Compound, Space group, System, Method, Remark, Result
P6/mmm ThNi2(10-10) on Fm-3m GeTe(111), -, -, r²SCAN+rVV10, this method failed a lab check: work of separation, interface separation energy 3.21 J m-2
ZnFe2Se4, C2/m, -, PBEsol, -, polycrystalline longitudinal elastic wave velocity vl 3.987 km s⁻¹; aggregate shear-wave velocity VS 1.797 km s⁻¹; θD from the mean sound velocity 234.1 K
K3Mo10O30, C2/m, -, MS2, -, magnetic moment 0.0 Bohr magnetons per atom
Fe5Zn, Cmmm, "(010) surface, 5.9 Å film", MS-PBEl, -, magnetic moment 2.2 Bohr magnetons per atom
Ba2Au3GaSb4, P-4m2, -, r²SCAN+rVV10, -, CIE L* 76; colour parameter a* -2; yellowness (b*) 1; CIELAB chroma C* 2
PbSe4, P212121, -, r²SCAN+rVV10, -, magnetic moment 0.0 Bohr magnetons per atom
NdNiB5O10, P21/c, -, r²SCAN+U, -, ratio of bulk modulus to shear modulus 1.99; longitudinal wave velocity 7.91 km s⁻¹; transverse speed of sound 4.34 km s⁻¹; average sound speed v_avg 4.84 km s⁻¹; ΘD 689 K; minimum lattice thermal conductivity κ_min 2.1 W m-1 K-1
Hf3TiSn4O12, R-3, -, HSE06, -, calculated electronic band gap 2.6 eV
CaGa2Te4, Cccm, -, r²SCAN and r²SCAN+rVV10, -, clamped-ion dielectric permittivity ε(∞) 9.01; ε_ion 5.64; refractive index n 3.00; refractive index anisotropy (Δn) 0.494; below-bandgap Fresnel reflectance 0.250; electronic contribution to the polarizability 37.8 Å³ per formula unit
Y3AgCd3Ga2, P-62m, -, r²SCAN, -, ratio of absorption cross-section to particle volume for a small sphere suspended in water at wavelengths of 400 to 700 nm 15 μm²/μm³; ratio of absorption cross-section to particle volume for a small sphere suspended in water at wavelengths of 700 to 1350 nm 6.5 μm²/μm³
ScGa7N8, Cm, -, r²SCAN, -, "n for E ∥ (θ = 0° from z, φ = 180° from x) 2.359; n (E ∥ b) 2.361; refractive index na (E ∥ a) 2.385"
MgSb2O4, P42/mbc, -, r²SCAN+rVV10, -, magnetic moment 0.0 Bohr magnetons per atom
Tl2IrF6, I4/mmm, 193Ir Mössbauer spectrum, r²SCAN, -, Ir isomer shift δ (vs. Ir metal) -1.56 mm/s
Ti3Rh2, P4/mmm, -, r²SCAN, -, wavelength of the dip in reflectivity 560 nm; R_min at the reflectivity dip 43 %
BaSrCu2, P-6m2, -, r²SCAN+rVV10, -, real dielectric function ε1(633 nm) -9.6; imaginary part of the relative permittivity at 633 nm 7.5
In8P7As, Fmm2, -, r²SCAN, -, average volume per atom 26 Å3/atom
Be4ZrTi, Immm, ε_biax = +0.5% in the (001) plane, PET-MAD-S 1.6 (machine-learned potential), -, lowest zone-center optical phonon frequency (negative if imaginary) -46.17 cm⁻¹
Ti2Ru3Al, P4/mmm, -, HISS, -, lowest zone-center optical phonon frequency (negative if imaginary) 126.8 cm⁻¹
ScInGaCrO6, R3, -, PBEsol+DMFT, -, calculated electronic band gap 2.8 eV
Ba2PN3, P-1, -, r²SCAN, -, clamped-ion dielectric permittivity ε(∞) 5.16; ε_ion 16.9; refractive index n 2.27; refractive index anisotropy (Δn) 0.231; below-bandgap Fresnel reflectance 0.151; electronic contribution to the polarizability 14.3 Å³ per formula unit
BiZnInF6, P312, -, r²SCAN, -, energy above the convex hull 178 meV per atom; cohesive energy per atom 3.59 eV/atom; density 5.03 g/cm3; DFT+SOC formation energy -2.252 eV/atom
Ba2AgAu6Ga, R-3m, -, r²SCAN, -, Ba 5d projected DOS at the Fermi level (states/eV per Ba atom) 0.60; Ag 4d projected DOS at the Fermi level (states/eV per Ag atom) 0.070; Au 5d projected DOS at the Fermi level (states/eV per Au atom) 0.067; Ga 4s projected DOS at the Fermi level (states/eV per Ga atom) 0.15; Ga 4p projected DOS at the Fermi level (states/eV per Ga atom) 0.27
ScOCl, Pmmn, -, HISS, doubtful, directional harmonic mean hole mass ⟨1/mh*⟩⁻¹ 0.922 m0
AgCdAlTe3, Cm, (010) surface, r²SCAN+rVV10, -, surface ionization energy 5.4 eV
monoclinic XeF4(100) on a hexagonal MoSe2(0001) substrate, -, -, r²SCAN+rVV10 with HSE06 band edges, -, ΔEv (XeF4 relative to MoSe2) -4.12 eV; ΔEc (XeF4 relative to MoSe2) -0.874 eV
amorphous Ge18Sb9Si9S64, -, -, r²SCAN+D3, a learned potential made the glass, calculated energy gap excluding band tails 2.48 eV
CoGe, Pnma, -, r²SCAN, -, Vzz(Co) 3.92 ×10²¹ V/m²; cobalt electric field gradient (EFG) asymmetry parameter 0.82; Co NQCC (absolute value) 39.8 MHz; highest nuclear quadrupole resonance frequency of cobalt 7.92 MHz; Vzz(Ge) -8.40 ×10²¹ V/m²; germanium electric field gradient (EFG) asymmetry parameter 0.47
CaRh3B2, P6/mmm, at 600 K, r²SCAN, -, κ-weighted median phonon group velocity for transport along the most conductive direction 3.3 km s⁻¹; median lifetime of the phonons responsible for heat conduction along the easiest heat-flow direction 4.3 ps
C24H20Cl2O2, P-1, -, r²SCAN+rVV10 shifted to the HSE06 gap, -, refractive index in the long-wavelength limit 1.82; clamped-ion dielectric permittivity ε(∞) 3.32; refractive index at 589 nm 1.88; optical birefringence (λ → ∞) 0.284; birefringence (λ = 589 nm) 0.341; Abbe number 18
RbHo2Cu3S5, Cmcm, -, r²SCAN, -, 4p-projected electron count per Rb site in the occupied bands 6.0; Rb 4p-band center vs. VBM (occupied states) -11.04 eV; 5d-projected electron count per Ho site in the occupied bands 2.0; 3d-projected electron count per Cu site in the occupied bands 9.7; Cu 3d-band center vs. VBM (occupied states) -1.93 eV; 3p-projected electron count per S site in the occupied bands 4.9
CaIn3, P63/mmc, -, r²SCAN, -, average QTAIM charge of Ca 1.32 e; average QTAIM charge of In -0.44 e
Hf2Sb, I4/mmm, -, r²SCAN, -, Hf–Sb nearest-neighbor distance 3.04 Å